Computed values

- gold monochloride (I41/amd): r²SCAN and r²SCAN+rVV10 static relative permittivity 5.7